Calculated properties

vdW-DF-cx predicts that the radium gold chloride RaAu<sub>2</sub>Cl<sub>6</sub> (space group Immm, No. 71) has a cell volume V of 495.8 Å³, a number of atoms in the cell of 18 and a volume per atom of 27.54 Å³.
PET-OMAD-S (machine-learned potential) gives the W-Ru-Cu compound W<sub>2</sub>Ru<sub>3</sub>Cu<sub>3</sub> (space group Amm2, No. 38) a volume of the unit cell of 210.8 Å³ and a number of formula units Z of 2.
MS1 gives the hafnium iron palladium phosphide Hf<sub>2</sub>FePdP<sub>2</sub> (space group P-4m2, No. 115) a unit cell volume of 97.64 Å³, a number of atoms in the cell of 6 and a volume per atom of 16.27 Å³.
DFT-PBEsol predicts that the tantalum germanide TaGe (space group Pm, No. 6) has a cell volume (12 atoms) of 208.9 Å³ and a volume per atom of 17.41 Å³.
DFT (r2SCAN) gives the Pd-Zn compound Pd<sub>2</sub>Zn<sub>3</sub> (space group R-3m, No. 166) a volume of the conventional unit cell (hexagonal axes) of 210.6 Å³, a number of atoms in the cell of 15 and a volume per atom of 14.04 Å³.
WC gives Ca4BiSe2I (space group I4/mmm) a volume of the unit cell (16 atoms) of 468.7 Å³.
DFT-PBEsol predicts that Ru8Si (space group C2/m) (remark: doubtful: it relaxed to a cell whose proportions differ from the given one's by over 8%) has a volume of the conventional unit cell of 239.6 Å³, a number of formula units Z of 2 and a volume per atom of 13.31 Å³.
hybrid DFT (HSE06) gives the Co-Ni compound Co<sub>3</sub>Ni<sub>5</sub> (space group P2/m, No. 10) (remark: doubtful: the cell isn't fully relaxed) a unit cell volume of 90.75 Å³ and a number of formula units Z of 1.
EAM (force field) predicts that the Ta-Mo compound TaMo<sub>4</sub> (space group R-3m, No. 166) has a unit cell volume (hexagonal axes, 15 atoms) of 240.1 Å³.
DFT (r2SCAN) gives Cs<sub>3</sub>TlCd<sub>2</sub>Ti<sub>2</sub>O<sub>8</sub> (space group P-4, No. 81) a unit cell volume of 316.9 Å³ and a number of atoms in the cell of 16.
DFT-PBEsol predicts that the Sc-Pd-In compound Sc<sub>5</sub>PdIn<sub>4</sub> (space group P4/mmm, No. 123) has a conventional cell volume (Z = 1) of 208.5 Å³.
DFT-PBE predicts that PtSeTe (space group P3m1, No. 156) has a unit cell volume (Z = 1) of 69.99 Å³.
DFT-PBEsol gives the niobium oxide Nb<sub>2</sub>O<sub>5</sub> (space group Pmmn, No. 59) a cell volume (Z = 2) of 194.1 Å³ and a volume per atom of 13.87 Å³.
SevenNet-0 (machine-learned potential) gives the La-Mn-Ga compound LaMnGa (space group P4/nmm, No. 129) (remark: not the ground state) a unit-cell volume (6 atoms) of 135.6 Å³ and a volume per atom of 22.61 Å³.
DFT-PBEsol predicts that the Zr-Ti-Mn compound ZrTi<sub>4</sub>Mn (space group C2/m, No. 12) has a volume of the unit cell of 195.1 Å³ and a number of formula units Z of 2.
DFT (r2SCAN) gives the Y-Pb compound Y<sub>3</sub>Pb (space group Pm-3m, No. 221) a unit cell volume (Z = 1) of 118.1 Å³ and a volume per atom of 29.52 Å³.
DFT-PBE gives Ga<sub>3</sub>Al<sub>4</sub>PAs<sub>6</sub> (space group Cm, No. 8) a cell volume V (28 atoms) of 649.8 Å³ and a volume per atom of 23.21 Å³.
BEEF-vdW predicts that La<sub>6</sub>Te<sub>4</sub>SO (space group C2/m, No. 12) has a cell volume (24 atoms) of 716.2 Å³.
r2SCAN+rVV10 predicts that Sr3Ni4 (space group R-3m) has a volume of the conventional unit cell (hexagonal axes, Z = 3) of 508.8 Å³ and a volume per atom of 24.23 Å³.
PBEsol+D3 predicts that chalcopyrite CuGaTe<sub>2</sub> (space group I-42d, No. 122) has a cell volume of 428.3 Å³ and a number of formula units Z of 4.
DFT (r2SCAN) gives the indium aluminum nitride In<sub>2</sub>Al<sub>3</sub>N<sub>5</sub> (space group I-4m2, No. 119) a volume of the unit cell of 245.7 Å³, a number of formula units Z of 2 and a volume per atom of 12.29 Å³.
PET-OMat-S (machine-learned potential) predicts that the sodium silver iodide NaAg<sub>3</sub>I<sub>4</sub> (space group P-43m, No. 215) has a volume of the unit cell of 307.7 Å³ and a number of formula units Z of 1.
hybrid DFT (HSE06) gives AgSbTe (space group C2/m, No. 12) a unit-cell volume of 358.3 Å³ and a number of atoms in the cell of 12.
DFT (r2SCAN) predicts that the zinc yttrium nitride ZnY<sub>3</sub>N (space group Pm-3m, No. 221) has a volume of the unit cell of 108.1 Å³ and a number of formula units Z of 1.